Ti12Fe3Co (No. 12) / r2SCAN meta-GGA / average distance d_avg from Fe to the 8 nearest atoms 2.575 angstrom / average distance d_avg from Co to the 8 nearest atoms 2.595 angstrom